Computed values

Mg3ZnN in Pm-3m by SevenNet-0 (machine-learned potential) -> longitudinal sound speed in the polycrystalline material 5.093 km s⁻¹, polycrystalline transverse sound velocity 2.588 km s⁻¹, θ<sub>D</sub> from elastic constants 339.9 K